When monoclinic Sc₂ZrN₃ [C2/m, No. 12] is calculated with DFT (r2SCAN), the total magnetic moment is 0.00 μB/formula unit.
When L10 CoPt [P4/mmm] is calculated with RPBE, the total magnetic moment is 2.33 μB/formula unit.
We ran r2SCAN+rVV10 on tetragonal La₄Bi₃Te [I4/mmm, No. 139] and found that its total magnetic moment is 0.00 μB/formula unit.
When tetragonal TiPtCuAu [I4̄m2, No. 119] is calculated with LAK (remark: another spin order may be lower), the total magnetic moment is 0.63 μB/formula unit.